{"formula": "Zr2AlN", "sg": "No. 194", "xc": "DFT (PBEsol)", "conventional cell volume (8 atoms) [Å³]": 128.6}
{"formula": "FeSi-type OsSi", "sg": "P213", "xc": "optB88-vdW", "volume of the conventional unit cell [Å³]": 112.8, "number of formula units Z": 4}
{"formula": "HfPtS2", "sg": "R-3m", "xc": "PET-OMat-S (machine-learned potential)", "conventional cell volume (hexagonal axes, Z = 3) [Å³]": 244.0, "volume per atom [Å³]": 20.34}
{"formula": "Ba4Bi3CuO12", "sg": "No. 139", "xc": "r²SCAN+U", "cell volume V (40 atoms) [Å³]": 612.4}
{"formula": "Os3Ge", "sg": "No. 194", "xc": "DFT (LDA)", "unit-cell volume [Å³]": 110.9, "number of atoms in the cell": 8}
{"formula": "Y2InTe4", "sg": "R-3m", "xc": "optB86b-vdW", "unit cell volume (hexagonal axes, 21 atoms) [Å³]": 701.4}
{"formula": "B2 CuZn", "xc": "AM05", "conventional cell volume [Å³]": 24.68, "number of formula units Z": 1, "volume per atom [Å³]": 12.34}
{"formula": "MoRhPd2", "sg": "P4mm", "xc": "DFT (r2SCAN)", "unit-cell volume (4 atoms) [Å³]": 58.96}
{"formula": "Ti2ON2", "sg": "No. 1", "xc": "DFT (r2SCAN)", "conventional cell volume (Z = 8) [Å³]": 419.2}
{"formula": "Nb3B4", "sg": "Immm", "xc": "rMS-RPBEl", "unit cell volume (Z = 2) [Å³]": 146.4, "volume per atom [Å³]": 10.46}
{"formula": "MnReBr6", "sg": "No. 44", "xc": "r²SCAN+U+rVV10", "unit-cell volume [Å³]": 920.0, "number of atoms in the cell": 32, "volume per atom [Å³]": 28.75}
{"formula": "Ba3Mn2O5", "sg": "C2/m", "xc": "r²SCAN+U", "conventional cell volume (Z = 2) [Å³]": 345.2, "volume per atom [Å³]": 17.26}
{"formula": "Ti2MoC3", "sg": "No. 62", "xc": "PET-OMat-S (machine-learned potential)", "volume of the unit cell [Å³]": 245.3, "number of formula units Z": 4}
{"formula": "BaYbTe4", "sg": "No. 125", "xc": "DFT (PBE)", "unit-cell volume [Å³]": 415.7, "number of formula units Z": 2, "volume per atom [Å³]": 34.64}
{"formula": "Ni2ZnB2", "sg": "No. 65", "xc": "r²SCAN+rVV10", "unit cell volume [Å³]": 90.00, "number of formula units Z": 2, "volume per atom [Å³]": 9.000}
{"formula": "Al3B3N5As", "sg": "Amm2", "xc": "DFT (PBE)", "conventional cell volume [Å³]": 284.9, "number of atoms in the cell": 24, "volume per atom [Å³]": 11.87}
{"formula": "BaAuIn", "sg": "P-6m2", "xc": "DFT (LDA)", "unit cell volume (Z = 1) [Å³]": 86.76}
{"formula": "In4GeSb2S", "sg": "No. 121", "xc": "PBEsol+D3(BJ)", "unit cell volume [Å³]": 489.4, "number of atoms in the cell": 16, "volume per atom [Å³]": 30.59}
{"formula": "Mn2As7P", "sg": "No. 1", "xc": "SevenNet-l3i5 (machine-learned potential)", "volume of the conventional unit cell [Å³]": 186.9, "number of atoms in the cell": 10, "volume per atom [Å³]": 18.69}
{"formula": "Be2Sn2AsP3", "sg": "No. 5", "xc": "r²SCAN+rVV10", "unit-cell volume [Å³]": 324.6, "number of formula units Z": 2, "volume per atom [Å³]": 20.29}
{"formula": "Cd12Zn3PdTe16", "sg": "I-42m", "xc": "r²SCAN+rVV10", "unit-cell volume (Z = 2) [Å³]": 2091}
{"formula": "In6AlGaP2Sb6", "sg": "Imm2", "xc": "WC", "volume of the conventional unit cell [Å³]": 996.1, "number of atoms in the cell": 32, "volume per atom [Å³]": 31.13}
{"formula": "Na2LiCu3Ge6", "sg": "No. 155", "xc": "PET-OMat-S (machine-learned potential)", "unit cell volume (hexagonal axes) [Å³]": 780.3, "number of formula units Z": 3}
{"formula": "Li3Ge2Cl7", "sg": "Cmc21", "xc": "DFT (r2SCAN)", "unit cell volume [Å³]": 1079, "number of atoms in the cell": 48, "volume per atom [Å³]": 22.48}